Simulation summary

| Formula | Space group | Functional | Result |
|---|---|---|---|
| CsMnInTe3 | C2/c | r2SCAN+rVV10 | energy above the ground-state hull 3 meV per atom; cohesive energy E_c 3.20 eV atom⁻¹; mass density 4.91 g/cc; formation energy with SOC -0.794 eV atom⁻¹ |
| Cu15Nb2V3Se20 (copper niobium vanadium selenide) | P-42m | r2SCAN meta-GGA | energy above the ground-state hull 0.0 meV per atom; cohesive energy E_c 3.98 eV atom⁻¹; mass density 5.39 g/cc |
| Rb3Zn2NiF9 (rubidium zinc nickel fluoride) | P-3m1 | r2SCAN+U | energy above the ground-state hull 2 meV per atom; mass density 4.97 g/cc |
| Mn15CrO32 (manganese chromium oxide) | C2/m | r2SCAN+U | energy above the ground-state hull 80 meV per atom; mass density 4.37 g/cc |
| InAl2Cl8 (indium aluminum chloride) | C2/m | r2SCAN+rVV10 | energy above the ground-state hull 102 meV per atom; cohesive energy E_c 3.49 eV atom⁻¹; mass density 2.48 g/cc |
| Cm6OsBr10 | P-1 | r2SCAN+rVV10 | energy above the ground-state hull 10 meV per atom; cohesive energy E_c 4.51 eV atom⁻¹; mass density 7.37 g/cc; total magnetic moment 0.00 μB per formula unit; formation energy with SOC -1.641 eV atom⁻¹ |
| delafossite AuAlO2 | R-3m | r2SCAN meta-GGA | energy above the ground-state hull 15 meV per atom; cohesive energy E_c 5.26 eV atom⁻¹; mass density 9.55 g/cc; formation energy with SOC -2.081 eV atom⁻¹ |
| YIn3Se4 (yttrium indium selenide) | R-3m | r2SCAN+rVV10 | energy above the ground-state hull 69 meV per atom; cohesive energy E_c 3.91 eV atom⁻¹; mass density 5.76 g/cc |
| zirconyl fluoride (ZrOF2) | Pca21 | r2SCAN+rVV10 | energy above the ground-state hull 52 meV per atom; cohesive energy E_c 6.58 eV atom⁻¹; mass density 4.92 g/cc |
| Ga2SnBr6 (gallium tin bromide) | R3 | r2SCAN+rVV10 | energy above the ground-state hull 4 meV per atom; cohesive energy E_c 2.88 eV atom⁻¹; mass density 4.20 g/cc; formation energy with SOC -0.826 eV atom⁻¹ |
| CaFeF4 | I4/mcm | r2SCAN+U | energy above the ground-state hull 46 meV per atom; mass density 3.75 g/cc |
| K3LaBi2S6 (potassium lanthanum bismuth sulfide) | C2/m | r2SCAN+rVV10 | energy above the ground-state hull 0.0 meV per atom; cohesive energy E_c 3.92 eV atom⁻¹; mass density 4.38 g/cc; formation energy with SOC -1.313 eV atom⁻¹ |
| BeGeAs2 | I-42d | r2SCAN meta-GGA | energy above the ground-state hull 0.0 meV per atom; cohesive energy E_c 3.60 eV atom⁻¹; mass density 4.86 g/cc |
| BaFeN3 (barium iron nitride) | Pmc21 | r2SCAN meta-GGA | energy above the ground-state hull 109 meV per atom; cohesive energy E_c 4.64 eV atom⁻¹; mass density 4.45 g/cc |
| Cs2As2Te5 | P-1 | r2SCAN+rVV10 | energy above the ground-state hull 93 meV per atom; cohesive energy E_c 2.68 eV atom⁻¹; mass density 4.98 g/cc; formation energy with SOC -0.439 eV atom⁻¹ |
| TlHgSnBr5 (thallium mercury tin bromide) | C2/c | r2SCAN+rVV10 | energy above the ground-state hull 85 meV per atom; cohesive energy E_c 2.45 eV atom⁻¹; mass density 5.44 g/cc; formation energy with SOC -0.671 eV atom⁻¹ |
| C16H12FIO3S | P-1 | r2SCAN+rVV10 | energy above the ground-state hull 250 meV per atom; cohesive energy E_c 5.05 eV atom⁻¹; mass density 1.95 g/cc; formation energy with SOC -0.190 eV atom⁻¹ |
| BaCa3Br8 | R-3m | r2SCAN+rVV10 | energy above the ground-state hull 55 meV per atom; cohesive energy E_c 4.04 eV atom⁻¹; mass density 3.61 g/cc |
| Ac3BiSn4O14 (actinium bismuth tin oxide) | R-3m | r2SCAN meta-GGA | energy above the ground-state hull 0.0 meV per atom; cohesive energy E_c 5.46 eV atom⁻¹; mass density 8.26 g/cc; formation energy with SOC -2.450 eV atom⁻¹ |
| Gd3Y5O12 (gadolinium yttrium oxide) | P1 | r2SCAN meta-GGA | energy above the ground-state hull 1 meV per atom; cohesive energy E_c 7.15 eV atom⁻¹; mass density 6.04 g/cc |
| Rb2NaLuBr6 (rubidium sodium lutetium bromide) | Fm-3m | r2SCAN+rVV10 | energy above the ground-state hull 20 meV per atom; cohesive energy E_c 3.64 eV atom⁻¹; mass density 4.19 g/cc |
| Ba3Sn2As4 (barium tin arsenide) | P21/c | r2SCAN+rVV10 | energy above the ground-state hull 0.0 meV per atom; cohesive energy E_c 3.89 eV atom⁻¹; mass density 5.34 g/cc; formation energy with SOC -1.022 eV atom⁻¹ |
| Cs4Na2BiP (cesium sodium bismuth phosphide) | P-6m2 | r2SCAN+rVV10 | energy above the ground-state hull 44 meV per atom; cohesive energy E_c 1.87 eV atom⁻¹; mass density 4.08 g/cc; formation energy with SOC -0.437 eV atom⁻¹ |
| AuGa5Te8 (gold gallium telluride) | P-42m | r2SCAN+rVV10 | energy above the ground-state hull 9 meV per atom; cohesive energy E_c 3.12 eV atom⁻¹; mass density 6.11 g/cc; formation energy with SOC -0.330 eV atom⁻¹ |